Calculated properties

Fe2HfTa (Fm-3m, #225) | r2SCAN meta-GGA | dNN(Hf–Fe): 2.68 Å | dNN(Ta–Fe): 2.68 Å
As4CdMgSi2 (I-4, #82) | r2SCAN meta-GGA | dNN(Si–As): 2.36 Å | dNN(Mg–As): 2.61 Å | dNN(Cd–As): 2.66 Å
In4Ir2Sc3 (P-6, #174) | r2SCAN meta-GGA | dNN(Ir–In): 2.73 Å | dNN(Sc–Ir): 2.76 Å | minimum In–In interatomic distance: 2.85 Å
CmH2Cl (P-3m1, #164) | r²SCAN+rVV10 | Cm–H nearest-neighbor distance: 2.20 Å | dNN(H–Cl): 2.83 Å